First-principles data

[r2SCAN+U] NaNpVCl6 (space group No. 163): size of the spin moment per neptunium atom with spin-orbit interaction included = 3.58 μB, size of the spin moment per vanadium atom with spin-orbit interaction included = 2.50 μB, total spin mag. moment incl. SO coupling = 6.87 μB per formula unit
[HSE06 with spin–orbit coupling] Sb4Se3 (space group No. 166), electron carriers: Seebeck coefficient α for a doping density of 1e+18/cm³ at 900 K = 12 uV/K, Seebeck coefficient α for a doping density of 1e+19/cm³ at 900 K = 11 uV/K, Seebeck coefficient α for a doping density of 1e+21/cm³ at 900 K = -80 uV/K
[r2SCAN meta-GGA] LaLuO3 (space group No. 62): E_f = -3.78 eV atom⁻¹
[HSEsol] ZrPtCoZn (space group No. 119): lowest zone-center optical phonon frequency (negative if imaginary) = 140.9 cm-1
[MACE-MPA-0 (machine-learned potential)] TaSb2N3 (space group No. 123): E_f = 0.58 eV atom⁻¹
[r2SCAN with HSE06 band edges] CaSc2O4 (space group Fd-3m), Zr on Sc's site, in the growth that favours it most (remark: further charges may be stable): formation energy (EF = Eg/2) = -1.45 eV
[r2SCAN meta-GGA] V3Co (space group No. 223), at a temperature of 300 K: median mean free path Λ of thermal energy carriers = 76 nm, thermal-conductivity-weighted median phonon group velocity = 2.3 km/s, median heat-carrier lifetime = 36 ps
[r2SCAN+D3(BJ)] AgC4N3 (space group No. 46), under biaxial strain of +0.8% in the (010) plane: calculated smallest direct gap = 3.777 eV
[r2SCAN+rVV10] Cu2Te3 (space group No. 166): single-crystal elastic constant C11 = 111 GPa, single-crystal elastic constant C12 = 45.5 GPa, single-crystal elastic constant C13 = 51.5 GPa, single-crystal elastic constant C33 = 78.9 GPa, single-crystal elastic constant C44 = 8.6 GPa, single-crystal elastic constant C14 = -7.9 GPa
[r2SCAN meta-GGA] ZrNi4In (space group F-43m), neutral Zr vacancy, Zr-rich: ΔEf = 2.24 eV
[r2SCAN meta-GGA] PtGa5 (space group No. 11): mean Bader basin volume V_Bader of Pt = 22.3 Å3, mean Bader basin volume V_Bader of Ga = 16.5 Å3
[r2SCAN meta-GGA] KVO2(IO3)2 (space group No. 14): oxygen 2p occupation number per atom = 4.9, DOS-weighted average of E − E_VBM over occupied O 2p states = -2.10 eV
[r2SCAN+rVV10] Mn2SnSe4 (space group No. 62): bulk modulus = 52 GPa
[GFN1-xTB (tight binding)] rhombohedral graphite (C) (space group No. 166): lowest zone-center optical phonon frequency (negative if imaginary) = 764.0 cm-1
[r2SCAN+rVV10] Ca2YAgTe4 (space group No. 10): single-crystal elastic constant C11 = 82.1 GPa, single-crystal elastic constant C12 = 28.0 GPa, single-crystal elastic constant C13 = 36.0 GPa, single-crystal elastic constant C22 = 83.7 GPa, single-crystal elastic constant C23 = 33.7 GPa, single-crystal elastic constant C33 = 72.4 GPa
[r2SCAN meta-GGA] Mg2Zn22S23 (space group No. 6), neutral Zn vacancy defect: M_tot(with vacancy) − M_tot(pristine) = 0.00 μB
[r2SCAN with HSE06 band edges] cotunnite-type CaH2, interstitial Ca, in the growth environment that most promotes this defect: formation energy (EF = Eg/2) = 2.77 eV
[r2SCAN+rVV10 with HSE06 band edges] Ba2CaTe3 (space group No. 164), interstitial H atom, in the growth environment that most promotes this defect: formation energy (EF = Eg/2) = 1.85 eV
[r2SCAN meta-GGA] infinite-layer SrCuO2 (001) (space group No. 123), terminated by a half-occupied layer of CuO2 over Sr: vacuum work function = 5.87 eV
[r2SCAN+rVV10 shifted to the HSE06 gap] LiHgO (space group No. 12): refractive index in the long-wavelength limit = 2.52, ion-clamped dielectric constant = 6.36, refractive index at 589 nm = 2.80, long-wavelength Δn = 0.452, optical birefringence at 589 nm = 0.533, lowest photon energy with direct absorption coefficient α_dir ≥ 1 μm⁻¹ = 2.62 eV
[r2SCAN meta-GGA] Al6Si5 (space group No. 167), under biaxial strain of -1.6% in the (0001) plane (remark: without LO-TO splitting): maximum zone-center phonon frequency (no LO-TO splitting) = 442 cm-1
[DFT (PBEsol)] Ti2Pd3Ag (space group P4/mmm), (101) surface, 11.0 Å film: surface formation energy = 1.98 J/m²
[r2SCAN with independent particles and G0W0's gap] Mg19BeSe19S (space group R3m), gap: G0W0, wavelength: 589, thickness: 500: spread in the absorption edge across light polarizations = 0.54 eV, absorption coefficient at 589 nm = 0.00 per μm, theoretical maximum solar cell efficiency for a film 500 nm thick = 2.3 %, independent-particle electronic dielectric constant = 5.30
[MACE-MPA-0 (machine-learned potential)] RuO2 (space group No. 12), under biaxial strain of +1% in the (001) plane: ΔE vs. the undeformed cell = 1.461 meV/atom, average in-plane stress (σxx + σyy)/2 (tensile > 0) = 2.067 GPa